First-principles data

* Mo$_2$Ag$_2$O$_7$ (C2/m): DFT (r2SCAN) hull distance 22 meV/atom, E$_{coh}$ per atom 4.93 eV atom⁻¹, D$_{calc}$ 4.99 g/cm³
* Al$_5$Ga$_6$Mg (C2/m): DFT (r2SCAN) R(450 nm) 92 %, R(550 nm) 92 %, R(633 nm) 92 %, R(650 nm) 92 %
* ordered Sn$_{0.5}$Ge$_{0.5}$ (Pmna): DFT-PBEsol (remark: without LO-TO splitting) maximum zone-center phonon frequency (no LO-TO splitting) 260 1/cm
* (0001)-oriented layered hexagonal MoMgN$_2$ surface, outermost layer a half layer of Mg, subsurface N: DFT (r2SCAN) outward displacement of the outermost Mg atoms relative to the slab centre -0.23 Å
* Pt$_5$MgAs (P4/mmm): DFT-PBEsol N(E) within ~0.4 eV of E$_F$ 0.437 states/eV per atom
* InAs/InGaSb (In fraction 0.125) heterojunction (substrate: GaSb(110)): HSE06 + spin-orbit coupling conduction band offset (In$_{0.125}$Ga$_{0.875}$Sb relative to InAs) 0.868 eV, valence band offset (InAs relative to In$_{0.125}$Ga$_{0.875}$Sb) -0.651 eV, calculated energy gap of InAs 0.253 eV, calculated energy gap of In$_{0.125}$Ga$_{0.875}$Sb 0.470 eV
* Sn$_2$Au$_{15}$Ca$_2$ (R-3m): DFT (r2SCAN) Im ε$_{inter}$ at ħω = 0.5 eV 102, Im ε$_{inter}$ at ħω = 0.75 eV 49, Im ε$_{inter}$ at ħω = 1 eV 41, Im ε$_{inter}$ at ħω = 1.25 eV 33, Im ε$_{inter}$ at ħω = 1.5 eV 22, Im ε$_{inter}$ at ħω = 2 eV 13
* Au$_4$MgBa$_2$Si$_3$ (P-4m2): DFT (r2SCAN) resistivity × MFP, worst axis 24.5 ×10⁻¹⁶ Ω m²
* Ba7PS5 (Cmcm): r2SCAN+rVV10 number of interstitial electrons per formula unit 0.11
* AlGaAg$_2$S$_4$ (I-4), silicon atom occupying an aluminum lattice site (Si$_\text{Al}$): r2SCAN with HSE06 band edges no. of unpaired e⁻ (charge +1) 0.00, no. of unpaired e⁻ (charge 0) 1, no. of unpaired e⁻ (charge -1) 0.00
* Y2ZnGa2 (C2/m): DFT (r2SCAN) C$_{11}$ 138 GPa, C$_{12}$ 50.6 GPa, C$_{13}$ 35.2 GPa, C$_{22}$ 147 GPa, C$_{23}$ 45.8 GPa, C$_{33}$ 150 GPa
* ThMnBr$_6$ (P-31m): r2SCAN+U+rVV10 shifted to the HSE06 gap n$_{⊥c}$ (λ = 589 nm) 1.93, refractive index along the c axis at 589 nm 2.04
* PtPdNb$_6$ (Pm-3): DFT (r2SCAN) mean atomic volume 17 Å³/atom
* Sn$_4$Pb$_4$Se$_2$SbTe$_5$ (Cm), two solute atoms far from each other: hybrid DFT (HSE06) (remark: doubtful: it includes the strain energy of another functional's geometry) E$_{int}$ of the pair (< 0 for attraction) 0.171 eV
* amorphous Si63Ca37 oxynitride with 52% N: r2SCAN+rVV10 (remark: a learned potential made the glass) Cahill-Watson-Pohl minimum thermal conductivity at room temperature 1.3 W m⁻¹ K⁻¹, high-temperature amorphous limit of thermal conductivity (Cahill–Pohl) 1.6 W m⁻¹ K⁻¹, v$_L$ 7.44 km/s, transverse sound velocity v$_t$ 4.06 km/s
* CaK$_2$H$_4$ (I4/mmm): r2SCAN shifted to the HSE06 gap n$_{⊥c}$ (λ = 589 nm) 1.67, refractive index along the c axis at 589 nm 1.65
* AlCd$_2$AgSe$_4$ (I-42m): PBEsol, with the gap widened to HSE06's ε$_∞$ (scissor-corrected to the HSE06 gap) 6.1, static relative permittivity ε$_r$ with the bandgap opened to match HSE06 9.2
* CaSi$_2$O$_5$ (P-1), native silicon interstitial (Si$_\text{i}$), in the growth limit that most favours this defect: r2SCAN with HSE06 band edges formation energy (E$_F$ = E$_g$/2) 5.23 eV
* ZnSr$_2$Ba$_2$ (I4/mmm): DFT (r2SCAN) modulus of elasticity in shear 8.7 GPa, Young's modulus E 21.6 GPa, negative ratio of transverse to axial strain 0.24, D$_{calc}$ 3.48 g/cm³, bulk modulus 13.9 GPa, A^U 0.29
* Ru$_2$Sr$_3$O$_7$ (I4/mmm): DFT (r2SCAN) formation energy -2.2 eV atom⁻¹
* CrCs$_3$Cl$_7$ (P2$_1$/c): r2SCAN+U+rVV10 Cs 5p orbital occupancy per atom 6.0, mean energy of the filled cesium 5p states measured from the Fermi level -6.09 eV, Cr 3d orbital occupancy per atom 4.5, mean energy of the filled chromium 3d states measured from the Fermi level -2.58 eV, Cl 3p orbital occupancy per atom 5.5, mean energy of the filled chlorine 3p states measured from the Fermi level -1.41 eV
* La5MgTe8 (I-4): r2SCAN+rVV10 zz component of the Mg electric-field-gradient tensor in its principal axis system 1.77 ×10²¹ V/m², Mg-site field-gradient asymmetry parameter 0.00, unsigned quadrupole coupling constant (QCC) of Mg 8.51 MHz, maximum magnesium nuclear quadrupole resonance (NQR) frequency 2.55 MHz
* Pd$_2$Mg$_3$Sr$_4$ (C2/m): DFT (r2SCAN) modulus of elasticity in shear 12.1 GPa, Young's modulus E 31.3 GPa, negative ratio of transverse to axial strain 0.29, D$_{calc}$ 3.72 g/cm³, bulk modulus 24.3 GPa, A^U 1.1
* SnRhNiSc (F-43m): DFT (r2SCAN) nearest-neighbour Ni–Sn distance 2.74 Å, nearest-neighbour Sc–Rh distance 2.74 Å
* Ni$_2$Co (I4/mmm), biaxially strained by +0.5% in the (001) plane: DFT (r2SCAN) minimum optical phonon frequency ω$_{min}$ at the Γ point (imaginary modes negative) 184.3 1/cm
* Pt$_3$Mo$_2$Mg (P4/mmm): DFT-PBEsol minimum optical phonon frequency ω$_{min}$ at the Γ point (imaginary modes negative) 67.13 1/cm, basal-plane ρ$_e$-ph at room temperature 27.29 micro-ohm cm, ρ$_{ph}$(300 K) along c 23.74 micro-ohm cm, electron-phonon mass enhancement parameter λ 0.572, electron mean free path (EMFP) at room temperature 5.418 nm
* Pd$_2$Rh (I4/mmm): DFT (r2SCAN) incompressibility 200 GPa
* (0 0 1)-oriented SrGeOSe$_2$ surface (P2$_1$2$_1$2$_1$), outermost layer Se, subsurface Sr, from the bulk band edges: DFT (r2SCAN) surface IP 5.6 eV
* double perovskite MoZnBa$_2$O$_6$, zinc on the barium site (Zn$_\text{Ba}$): r2SCAN with HSE06 band edges free-to-bound emission linewidth at room temperature (electron capture in charge state +1) 0.51 eV
* C$_3$Si (Pmma): hybrid DFT (HSE06) minimum optical phonon frequency ω$_{min}$ at the Γ point (imaginary modes negative) 261.9 1/cm
* Fe$_5$Pt (C2/m), ferromagnetic order: hybrid DFT (HSE06) N(E) within ~0.2 eV of E$_F$ 0.309 states/eV per atom, DOS spin polarization near E$_F$ -23.08 %, maximum local spin moment 3.211 Bohr magnetons
* PaMnNaS$_4$ (Imma): DFT (r2SCAN) zz component of the Na electric-field-gradient tensor in its principal axis system -0.88 ×10²¹ V/m², Na-site field-gradient asymmetry parameter 0.32, unsigned quadrupole coupling constant (QCC) of Na 2.21 MHz, maximum sodium nuclear quadrupole resonance (NQR) frequency 1.12 MHz, zz component of the Mn electric-field-gradient tensor in its principal axis system 2.49 ×10²¹ V/m², Mn-site field-gradient asymmetry parameter 0.87